Computed values

At the PBEsol+DMFT level, NiCuIn4 (space group P4/mmm) shows an electronic heat capacity coefficient γ of 5.298 mJ/(mol K²). At the PBEsol+DMFT level, WPd3 (space group Fmmm) shows an electronic heat capacity coefficient γ of 7.260 mJ/(mol K²). According to PBEsol+DMFT, ScFe2Ga4 (space group I4/mmm) (under an applied pressure of 4 GPa) has an electronic heat capacity coefficient γ of 95.13 mJ/(mol K²). At the PBEsol+DMFT level, ZnNiP (space group F-43m) shows an electronic heat capacity coefficient γ of 5.112 mJ/(mol K²). At the PBEsol+DMFT level, LaRh3Al2 (space group P6/mmm) shows an electronic heat capacity coefficient γ of 8.154 mJ/(mol K²). According to PBEsol+DMFT, Zr2TiNbN4 (space group P3m1) has an electronic heat capacity coefficient γ of 9.048 mJ/(mol K²). According to PBEsol+DMFT, Ta5Ti3 (space group Im-3m) (same cell size and shape as Ta5W3) has an electronic heat capacity coefficient γ of 36.424 mJ/(mol K²). According to PBEsol+DMFT, V2WS4Te2 (space group P3m1) (same cell size and shape as Ta2WS4Te2) has an electronic heat capacity coefficient γ of 41.616 mJ/(mol K²). According to PBEsol+DMFT, TiSe2 (space group R-3m) has an electronic heat capacity coefficient γ of 1.803 mJ/(mol K²). According to PBEsol+DMFT, LaCoPb2Si (space group Fmm2) has an electronic heat capacity coefficient γ of 4.860 mJ/(mol K²). At the PBEsol+DMFT level, B2 CoZr (space group Pm-3m) (remark: not the ground state) shows an electronic heat capacity coefficient γ of 9.878 mJ/(mol K²). At the PBEsol+DMFT level, V2WB6 (10-10) (space group P6/mmm) (4.5 Å thick layer) shows an electronic heat capacity coefficient γ of 7.830 mJ/(mol K²). According to PBEsol+DMFT, LaNi2SnP (100) (space group P4/nmm) (6.4 Å thick layer) has an electronic heat capacity coefficient γ of 7.160 mJ/(mol K²). At the PBEsol+DMFT level, Nb2CrB2 (space group P4/mbm) shows an electronic heat capacity coefficient γ of 4.165 mJ/(mol K²). At the PBEsol+DMFT level, Ag4CoAl5 (space group P4/mmm) shows an electronic heat capacity coefficient γ of 11.84 mJ/(mol K²). At the PBEsol+DMFT level, 1T-VTe2 (+1% axial strain in the [0001] direction) shows an electronic heat capacity coefficient γ of 15.339 mJ/(mol K²).